According to DFT (r2SCAN), NaLaTiO₄ in P4/nmm has a hole effective mass in the ab plane of 4.6 mₑ.
According to r2SCAN+U, Sr6Co3ScO12 in P1 has a m* of holes at 6° from the normal to (001) of 5.8 mₑ and a hole effective mass at 5° from the b axis of 11 mₑ.
At the r2SCAN+rVV10 level, La₂YAuTe₅ in Cmc2₁ shows a hole effective mass along the a axis of 0.13 mₑ, an effective mass of holes in the c direction of 0.56 mₑ and a m_h* along b of 1.0 mₑ.
At the DFT (r2SCAN) level, MgBeGeO4 in I-4 shows a hole effective mass in the ab plane of 3.5 mₑ and an effective mass of holes in the c direction of 16 mₑ.
At the r2SCAN+rVV10 level, OsBr₄ in Pbca shows a hole effective mass along the a axis of 3.2 mₑ, an effective mass of holes in the c direction of 10 mₑ and a m_h* along b of 27 mₑ.
At the DFT (r2SCAN) level, K₃Zn₂Cl₂F₅ in I4/mmm shows a hole effective mass in the ab plane of 3.2 mₑ and an effective mass of holes in the c direction of 15 mₑ.
At the r2SCAN+U level, Ba₃CoO₅ in I4/mcm shows a hole effective mass in the ab plane of 1.0 mₑ.
According to r2SCAN+rVV10, C₇H₁₁NO₇ in P2₁ has a m_h* along b of 8.5 mₑ and a hole effective mass at 2° from the a axis of 8.8 mₑ.
According to DFT (r2SCAN), Cs4WF10 in I4 has an effective mass of holes in the c direction of 36 mₑ.
According to DFT (r2SCAN), La(SeO₃)F in P-1 has a hole effective mass at 4° from the a axis of 1.4 mₑ, a hole effective mass at 4° from the b axis of 4.5 mₑ and a m* of holes at 2° from the normal to (001) of 16 mₑ.
At the r2SCAN+U level, TlAg₂CrF₈ in P2/m shows a m*_h (∥ [101]) of 5.1 mₑ and a m_h* along b of 11 mₑ.
According to DFT (r2SCAN), NaB₃O₅ in Pna2₁ has an effective mass of holes in the c direction of 8.3 mₑ, a m_h* along b of 28 mₑ and a hole effective mass along the a axis of 33 mₑ.
According to DFT (r2SCAN), CaRuBO₅ in C2/c has a hole mass 13° off [101] of 1.3 mₑ, a hole mass 8° off [10−1] of 1.6 mₑ and a m_h* along b of 2.2 mₑ.
According to DFT (r2SCAN), RbMnScS₃ in Cmcm has a m_h* along b of 3.1 mₑ, an effective mass of holes in the c direction of 3.6 mₑ and a hole effective mass along the a axis of 7.4 mₑ.
According to r2SCAN+rVV10, KAuBr2Cl2 in C2/c has a m_h* along b of 0.65 mₑ, an effective mass of holes in the c direction of 1.9 mₑ and a hole effective mass perpendicular to the bc plane of 26 mₑ.
According to r2SCAN+U, Li₄CoAlO₆ in C2 has a hole mass 15° off [101] of 2.1 mₑ, a m_h* along b of 4.3 mₑ and a hole mass 14° off [10−1] of 5.5 mₑ.
At the DFT (r2SCAN) level, Er(OH)3 in P63/m shows a hole effective mass in the ab plane of 2.3 mₑ and an effective mass of holes in the c direction of 0.65 mₑ.
At the DFT (r2SCAN) level, AcMgTcO6 in P312 shows a hole effective mass in the ab plane of 4.3 mₑ and an effective mass of holes in the c direction of 1.8 mₑ.
At the r2SCAN+rVV10 level, BaLaAuSe₃ in P2₁/m shows a m_h* along b of 0.37 mₑ, a m_h* (4° from a*) of 6.6 mₑ and a m_h at 4° to [001] of 30 mₑ.
At the r2SCAN+rVV10 level, Rb2TlNpBr6 in P21/c shows a hole effective mass along the a axis of 12 mₑ and a m_h* along b of 19 mₑ.
At the r2SCAN+rVV10 level, Li₂CaGeCl₆ in C2/c shows a hole mass 13° off [10−1] of 2.1 mₑ, a m_h* along b of 6.0 mₑ and a hole mass 18° off [101] of 9.2 mₑ.
According to r2SCAN+rVV10, K2AuBr2Cl2 in Fmmm has a m_h* along b of 0.67 mₑ and an effective mass of holes in the c direction of 5.3 mₑ.
At the r2SCAN+U level, RbCrV₂O₇ in P2/c shows an effective mass of holes in the c direction of 7.7 mₑ and a m_h* along b of 9.4 mₑ.
At the r2SCAN+U level, Ba₂NiTe₄O₁₀Cl₂ in P-1 shows a hole mass 3° off [11−1] of 14 mₑ and a hole mass 11° off [1−10] of 37 mₑ.
According to DFT (r2SCAN), ordered Hf₀.₈₇₅Zr₀.₁₂₅O₂ in P1 has a m* of holes at 2° from the normal to (001) of 1.2 mₑ, a hole effective mass at 44° from the b axis of 2.6 mₑ and a hole effective mass at 44° from the a axis of 6.9 mₑ.
At the r2SCAN+rVV10 level, CuHAsO₄·H₂O in P-1 shows a hole mass 10° off [110] of 37 mₑ.
At the DFT (r2SCAN) level, ZnMnSe₂ in R3m shows a hole effective mass in the ab plane of 1.3 mₑ and an effective mass of holes in the c direction of 0.47 mₑ.
According to r2SCAN+rVV10, La3PSe6 in Cmc21 has an effective mass of holes in the c direction of 0.54 mₑ, a hole effective mass along the a axis of 2.2 mₑ and a m_h* along b of 3.4 mₑ.
According to DFT (r2SCAN), Ca₂CdO₃ in Immm has a m_h* along b of 0.72 mₑ, an effective mass of holes in the c direction of 3.2 mₑ and a hole effective mass along the a axis of 6.0 mₑ.
At the r2SCAN+rVV10 level, Ba₂BiSbS₅ in Cmc2₁ shows an effective mass of holes in the c direction of 0.37 mₑ, a hole effective mass along the a axis of 0.84 mₑ and a m_h* along b of 8.1 mₑ.
According to r2SCAN+rVV10, Cs₄HBr₂Cl in P2/m has a m_h* along b of 5.8 mₑ, a m*_h (∥ [10−1]) of 16 mₑ and a m*_h (∥ [101]) of 33 mₑ.
According to r2SCAN+rVV10, Cs₄Dy₃HoSe₈ in R-3m has a hole effective mass in the ab plane of 0.51 mₑ and an effective mass of holes in the c direction of 3.9 mₑ.